Mg2ZnMoO6 [R3] by r²SCAN => quadrupole coupling size (Mo) 4.50 MHz, highest NQR line (Mo) 1.35 MHz
A15 Nb3Au(100)/tetragonal Ba4Sb2O(001) by r2SCAN+rVV10 (remark: this method failed a lab check: work of separation) => work of separation 1.94 J/m²
MgCd2Ni2O5 [Cm] by HSE06 (remark: doubtful) => computed band gap 1.49 eV
LaAuZn3 [Cmcm] by r²SCAN => colour CIELAB (L*) 82, colour CIELAB (a*) -2, colour CIELAB (b*) 2, colour CIELAB (C*) 3
Ca4GeN4 [P21/c], Ge on N's site, site 4e at 0.4 0.52 0.61 by r2SCAN with HSE06 band edges (remark: further charges may be stable) => transition level below conduction band (+3/+2) 2.31 eV, transition level above valence band (+2/+1) 0.64 eV, transition level below conduction band (+2/+1) 1.81 eV, transition level above valence band (+1/0) 1.10 eV, transition level below conduction band (+1/0) 1.36 eV
Zn contact on InGaP2(110) by r²SCAN => interface energy 0.55 J/m²
K4HBrCl2 [P2/m] by r2SCAN+rVV10 => electron density of states mass 1.1 m_e, effective density of conduction states at 300 K 2.8e+19 per cm³, distance to the next conduction band 0.76 eV, hole mass 7.1 m_e, hole density of states mass 9.3 m_e, effective density of valence states at 300 K 7.1e+20 per cm³
Zn contact on Si(111) by r2SCAN with HSE06 band edges => electron barrier 0.739 eV, hole barrier 0.380 eV; vs experiment: Zn on Si: Schottky barrier for electrons 0.75 eV (300 K, n-type), Schottky barrier for holes 0.5 eV (p-type)
WRu3 [Pmmn], (010) face, a half-occupied layer of Ru termination above WRu by r²SCAN => outer atoms move out from slab middle (Ru) -0.12 Å
InAl3(BO3)4 [R32] by r²SCAN => electrons per atom (filled shells, In 5s) 0.6, band centre from the valence band top (filled shells, In 5s) -5.19 eV, electrons per atom (filled shells, In 5p) 0.7, band centre from the valence band top (filled shells, In 5p) -3.63 eV, electrons per atom (filled shells, Al 3p) 0.7, band centre from the valence band top (filled shells, Al 3p) -4.45 eV
cubic ZnO2, +3% biaxial strain in (001), no Poisson relaxation by PET-OMat-S (machine-learned potential) (remark: without LO-TO splitting) => highest zone-center phonon 818 cm⁻¹
ScNaSSe [R3m] by LDA => formation energy -1.64 eV per atom
Sr2ScPt4Zn3 [P-4m2] by r²SCAN => resistivity times mean free path along worst axis 18.7 ×10⁻¹⁶ Ω m²
SrIrCuGa [R3m] by r²SCAN => electrons per atom (filled shells, Ga 4p) 2.6, band centre from the Fermi level (filled shells, Ga 4p) -3.22 eV
MoO2 [Fm-3m] by r2SCAN+U => mean spins with what they induce (Mo) 2 μB
AuInAg2 [P4mm] by r2SCAN-L (remark: doubtful) => mean Fermi velocity 10.79 10⁵ m/s
fergusonite LuTaO4 [C2/c], magnesium substituting for lutetium (Mg_Lu), optimal growth conditions for forming the defect by r2SCAN with HSE06 band edges => formation energy with Fermi level at valence band top (charge 0) 2.49 eV, formation energy with Fermi level at valence band top (charge -1) 3.29 eV
Hf2MnNi2 [Immm] by r²SCAN => lattice constant a 4.032 Å, lattice constant b 5.130 Å, lattice constant c 7.574 Å, density 11.22 g/cm³, mean distance to the nearest neighbour 2.490 Å, mean distance from Hf to its 15 nearest neighbours 2.995 Å
CaMn2O2(PO4)2 [Fddd] by HSE06 => electronic permittivity 5.15, refractive index 2.27, birefringence 0.543, reflectance below the gap 0.151, electronic polarisability 21.9 Å³ per formula unit
BSeCl [Amm2], +1% uniaxial strain along [010] by HSE06+D3 => computed smallest direct gap 2.943 eV, energy relative to the unstrained cell 0.043 meV/atom, uniaxial stress, positive in tension 0.099 GPa
Sc4Ag2ZnAl [R-3m] by r²SCAN => lattice constant a 4.806 Å, lattice constant c 23.50 Å, density 5.170 g/cm³, mean distance to the nearest neighbour 2.904 Å
Sc4RhPdCu2 [R-3m] by r²SCAN => volume 17.1 Å³ per atom
SrVO3 [I4/mcm] by r2SCAN+U => field gradient Vzz (Sr) 1.69 ×10²¹ V/m², field gradient's asymmetry (Sr) 0.00, quadrupole coupling size (Sr) 12.4 MHz, highest NQR line (Sr) 2.07 MHz, field gradient Vzz (V) -3.05 ×10²¹ V/m², field gradient's asymmetry (V) 0.77
Ba3Pt2Bi4 [C2/m] by r2SCAN+rVV10 => mean Bader basin volume (Ba) 28.8 Å³, mean Bader basin volume (Pt) 32.3 Å³, mean Bader basin volume (Bi) 37.1 Å³
wurtz-stannite MgCu2SiSe4 by vdW-DF3-opt1 => computed widest gap near the Fermi level 0.813 eV, computed gap between filled and empty levels 0.813 eV
33R-SiC [R3m], (11-20) plane strained biaxially by +0.5% by PBEsol => static dielectric constant 10.7; vs experiment: unstrained SiC (phase not stated): static permittivity 9.7 (298 K)
MgMoN2 [P3m1], ordered, space group P3m1, 25% unlike pairs by LDA (remark: doubtful: it includes the strain energy of another functional's geometry) => formation energy -1.09 eV per atom
FeNi3 [P63/mmc], (10-11) surface, ending in 2 Ni over FeNi by r²SCAN => surface energy 2.61 J/m²
Mg3Zn2O5 [C2/m], (010) plane strained biaxially by -0.75% by HSE06 => lowest optical phonon at the zone centre (negative if imaginary) 142.6 cm⁻¹
CsBa2SnS4Cl [I4/mcm] by r2SCAN+rVV10 and r2SCAN => electron Frohlich coupling 2.47, electron polaron binding 69 meV, electron polaron mass 1.1 m_e, hole Frohlich coupling 3.90, hole polaron binding 111 meV, mean longitudinal polar phonon 27 meV
AgInTe2O8 [C2/m], -1.5% biaxial strain in the (001) plane by HSE06 => computed band gap 1.99 eV
Li2In2GeSe6 [Cc] by r2SCAN+rVV10 => electron effective mass 0.35 electron masses